Computed values

[r2SCAN] monoclinic FeHf2ZrN5 (C2/m): ΔH_f = -1.44 eV per atom
[r²SCAN+rVV10] tetragonal Cu2BeSnTe4(102) slab (I-42m): work function Φ = 5.24 eV